Simulation summary

* TiZrCrRu (P4mm): PBEsol+DMFT electronic specific heat coefficient 22.140 mJ/(mol K²)
* tetragonal As2Rh3 (P-4m2, No. 115): PBEsol+DMFT electronic specific heat coefficient 6.150 mJ/(mol K²)